## trigonal K3Na(SeS)(CO3) [P3m1, no. 156]
r2SCAN meta-GGA results
shear elastic modulus: 10 GPa
modulus of elasticity: 25 GPa

## SrBi2InO6 [R3]
r2SCAN meta-GGA results
Sr 4d PDOS at EF (states/eV/Sr atom): 0.020
Bi 6s PDOS at EF (states/eV/Bi atom): 0.17
Bi 6p PDOS at EF (states/eV/Bi atom): 0.041
In 5s PDOS at EF (states/eV/In atom): 0.003
In 5p PDOS at EF (states/eV/In atom): 0.007
O 2p PDOS at EF (states/eV/O atom): 0.16